First-principles data

vdW-DF-cx run on AlGaS2Se [Cmc21, orthorhombic], (010) biaxial strain, ε_∥ = +1.6%, ε_⊥ = 0 finished: electron effective mass m* = 0.43 m_0
r2SCAN run on Mg2Zn2SSe3 [Fmm2, orthorhombic], 3/3 SL finished: electron effective mass m* = 0.19 m_0
PBEsol run on Mg3Cd2ZnSe6 [P3m1, trigonal] finished: electron effective mass m* = 0.12 m_0
r2SCAN+rVV10 run on K2PrErSe4 [P2/m, monoclinic] finished: electron effective mass m* = 0.55 m_0
r2SCAN run on Na2CaGe [Pmmn, orthorhombic] finished: electron effective mass m* = 0.12 m_0
r2SCAN run on RbZn2(BO3)Cl2 [R32] finished: electron effective mass m* = 0.51 m_0
r2SCAN run on Pa2N3F [C2/m, monoclinic] finished: electron effective mass m* = 3.50 m_0
HSE06 run on K2PbTa2O7 [I4/mmm, tetragonal] finished: electron effective mass m* = 0.47 m_0
r2SCAN+rVV10 run on C5H3N2S2 [P21, monoclinic] finished: electron effective mass m* = 1.50 m_0
r2SCAN run on CsSc3F10 [Pmma] finished: electron effective mass m* = 2.20 m_0
r2SCAN run on SrAlCmO4 [I4mm, tetragonal] finished: electron effective mass m* = 0.98 m_0
r2SCAN run on CuSc5Se8 [F-43m, cubic] finished: electron effective mass m* = 0.78 m_0
r2SCAN+U+rVV10 run on MnGe2I6 [P-31m, trigonal] finished: electron effective mass m* = 0.48 m_0
r2SCAN+D3(BJ) run on C14H4Se12 [P21] (remark: doubtful: two programs disagree under rVV10) finished: electron effective mass m* = 3.43 m_0
vdW-DF3-opt1 run on ZrSn2O6 [P-31m] finished: electron effective mass m* = 0.38 m_0
r2SCAN run on PdP2O6 [Pmna, orthorhombic] finished: electron effective mass m* = 6.50 m_0